Ga4Ir4Sr3 in I-43m by DFT-PBEsol -> logarithmic average phonon frequency ω_log with spin-orbit coupling 11.6 meV, defect-free London length λL with spin-orbit effects included 114 nm, clean-limit coherence length with SOC 206 nm, relative spread of the superconducting gap Δk across the Fermi surface with spin–orbit coupling (SOC) 17 %, λ⟨ω²⟩ with SOC 105 meV²